Calculations on Sc2ZnN [Cmcm] with r²SCAN yield an enthalpy of formation of -1.24 eV atom⁻¹. With PBEsol, we obtain for the (0001) Nb3Se6Te2TiV surface [P6_3/mmc] a work function Φ of 3.64 eV. Calculations on ZrW2N4 [Pbcn] (temperature: 300) with r²SCAN yield a κL,c(300 K) from DFT (r2SCAN) + phonon BTE of 37.09 W m⁻¹ K⁻¹. Calculations on W3Mo on amorphous ZrO2 with r²SCAN (remark: a learned potential made the glass) yield an electrode work function (WF) after interface cleavage of 4.217 eV and an unrelaxed work of adhesion of 3.148 J m-2. Calculations on Al10Ru2Y [Cmcm] with r²SCAN yield a N(EF) of 0.25 per eV per atom. Calculations on Ca2IrNiSn4 [Amm2] with r²SCAN yield a Vzz(Ni) of 2.54 ×10²¹ V/m², an EFG asymmetry (Ni) of 0.16, a modulus of the nickel nuclear quadrupole coupling e²Qq/h of 9.95 MHz and a maximum nickel nuclear quadrupole resonance (NQR) frequency of 5.00 MHz. Calculations on Al3Si deposited on a-HfO2 with r²SCAN with HSE06 band edges (remark: a learned potential made the glass; doubtful) yield a hole injection barrier of 4.304 eV. Calculations on NbRuRhSn [I-4m2] with r²SCAN yield a L* of 79, a redness (a*) of 0.00, a CIELAB b* of -3 and a CIELAB chroma C* of 3. Calculations on the (101) tetragonal CoH5Mg2 surface (top layer Mg2H3, then 2 H, from the bulk band edges) with HSE06 yield a valence band maximum below the vacuum level of 3.45 eV. With r²SCAN, we obtain for B8C31Cu8N32Rh [P1] (remark: the magnetic order is undecided) a largest site-resolved magnetic moment of 0.36 μB, a magnetization of 0.01 T and an energy change from FM to the most stable non-FM ordering of 0.0 meV per magnetic atom. Calculations on CaIr2V2 [I4/mmm] with r²SCAN (remark: The state that began with all its spins parallel has lost its moments, and lies 22 meV per spin above this order in r2SCAN, which is far less than parallel spins do in the model. So its spins don't follow the model, and none of these values can be relied on) yield an average spin moment ms per V site including the moments it induces of 0.94 μB. With HSE06+SOC, we obtain for holes in Sr(ClO4)2·4H2O [P-1] (remark: The holes are so heavy that they may hop rather than move in bands, which the calculation assumes) a Seebeck coefficient S at T = 600 K and doping concentration 1e+18 cm⁻³ of 857 uV/K, a Seebeck coefficient S at T = 600 K and doping concentration 1e+19 cm⁻³ of 659 uV/K, a Seebeck coefficient S at T = 600 K and doping concentration 1e+20 cm⁻³ of 460 uV/K and a Seebeck coefficient S at T = 600 K and doping concentration 1e+21 cm⁻³ of 263 uV/K. Calculations on Bi12In19IrO48 [R-3] with HSEsol yield a cell volume per atom of 14.2 Å³ per atom. Calculations on the (100) CRh3Y surface [Pm-3m] (top layer Rh2C, then YRh and, on the other side, top layer YRh, then Rh2C) with r²SCAN yield an averaged surface energy E_surf of 1.87 J m-2 and an isotropic part of the mean tensile surface stress of 3.5 N/m. Calculations on AsNbTe [Immm] with r²SCAN yield a C11 of 136 GPa, a C12 of 48.4 GPa, a C13 of 82.9 GPa, a C22 of 160 GPa, a C23 of 61.9 GPa and a C33 of 195 GPa. Calculations on Pr on Ba's site in BaMg5Bi4 [P-3m1] with r²SCAN+rVV10 with HSE06 band edges (remark: 4f levels left out) yield an E(+1/0) - E_VBM of 0.58 eV and an E_CBM - E(+1/0) of 0.01 eV.